Formula & Space group & Theory & Result \\
\hline
orthorhombic Ag2 Al1 Sr2 & Immm & MS-B86bl & DOS within ~0.2 eV of E$_F$ 0.481 states/eV per atom \\
tetragonal Cu2 Zr3 & P4/mmm & DFT (r2SCAN) & D(E$_F$) 0.64 per eV per atom \\